First-principles data

Q: What does r2SCAN give for half-Heusler YPdSb?
A: The mean Y on-site force constant is 129 N/m, the mean Pd on-site force constant is 92 N/m and the mean Sb on-site force constant is 123 N/m.

Q: What does r2SCAN give for KSb$_2$O$_4$(PO$_4$) in C2/c, no. 15?
A: The pressure coefficient of the band gap dE_g/dP is 86.5 meV/GPa, the calculated hydrostatic deformation potential of the gap (dE_g/dlnV) is -6.95 eV, the calculated rate of change of the minimum vertical gap with the natural logarithm of volume is -7.51 eV and the hydrostatic bulk modulus is 80.3 GPa.

Task: estimate the r2SCAN result for KNiO$_6$I in P312, no. 149 ([0001] axis strained uniaxially by +1.2%) (remark: doubtful).
Answer: hole effective mass m$_h$* harmonically averaged over directions 4.385 m_0

Q: What does r2SCAN give for BiPtAlO6 in P-31c?
A: The first moment of the normalized bismuth partial phonon density of states is 141 cm^-1, the first moment of the normalized platinum partial phonon density of states is 205 cm^-1, the first moment of the normalized aluminum partial phonon density of states is 399 cm^-1 and the first moment of the normalized oxygen partial phonon density of states is 467 cm^-1.

Q: What does r2SCAN give for MgHfPt in Pnma?
A: The DOS at the Fermi level is 0.44 per eV per atom.

Task: estimate the r2SCAN+rVV10 result for Ba3O2At2 in C2/m.
Answer: formation energy per atom -2.46 eV atom⁻¹

Q: What does r2SCAN give for Al$_{32}$O$_{45}$ (aluminum oxide) in R32, no. 155?
A: The cell volume per atom is 8.8 Å³ per atom.

Task: estimate the r2SCAN result for a dilute solid solution of hafnium in intermetallic La$_2$Ni$_2$In in Pbam, no. 55 (remark: it replaces La; with a chemical potential of -0.37 eV for the replaced atom).
Answer: heat of solution ΔH$_{sol}$ from the pure element -0.04 eV